First-principles data

Calculations on chalcopyrite magnesium germanium phosphide with DFT-HSE06 yield a calculated energy gap of 2.07 eV. Measurements on MgGeP2 (sphalerite, F-43m) find a band gap of 2.0 eV.
Calculations on beta-sodium manganese dioxide with Boltzmann equation in r2SCAN+U yield a κC/(κP + κC) at room temperature (r2SCAN+U phonon BTE) of 3.00 % and a r2SCAN+U BTE mode-averaged phonon linewidth normalized by frequency at room temperature of 2.40 %.
Calculations on the (0001) surface of Ba3Mn2WO9 in P-3m1 (ending in half a plane of Mn over BaO3) with DFT-r2SCAN yield a WF of 2.96 eV.
Calculations on cubic Ca3Y in Pm-3m with TM yield a calculated energy gap of 0.00 eV.
With DFT-PBEsol, we obtain for hexagonal yttrium antimonide (YSb) in P6_3/mmc a bulk modulus of 67 GPa. Experimentally, YSb (NaCl type, Fm-3m) has a bulk modulus of 66 GPa.
With DFT-r2SCAN, we obtain for Na3CrV3Se8 in R-3m a saturation magnetisation μ_0M_s of 0.29 T and a DOS spin polarization at EF of 99 %.
With AM05, we obtain for the (110) surface of Au5Cu3 in P4/mmm (10.0 Å film) (remark: doubtful: it includes the strain energy of another functional's geometry) a γ_surf of 1.55 J m⁻².
With r2SCAN+U, we obtain for triclinic K2UCl4F2 in P-1 a formation energy relative to the convex hull of 28 meV atom⁻¹ and a crystal density of 3.56 g/cc.